{"compound": "Y-Zn compound Y₃Zn₂", "space_group": "Cmmm", "method": "SOGGA", "conventional cell volume [Å³]": 242.8, "number of formula units Z": 2}
{"compound": "Zn₄Hg₄SeSTe₆", "space_group": "Cm", "method": "Stillinger-Weber (force field)", "volume of the conventional unit cell [Å³]": 931.8, "number of formula units Z": 2}
{"compound": "barium platinum fluoride BaPtF₆", "space_group": "R3̄", "method": "SCAN", "volume of the conventional unit cell (hexagonal axes) [Å³]": 380.8, "number of formula units Z": 3}
{"compound": "lithium hafnium zirconium nitride Li₆HfZr₂N₆", "space_group": "P3̄1m", "method": "DFT-r2SCAN", "volume of the conventional unit cell (15 atoms) [Å³]": 150.4}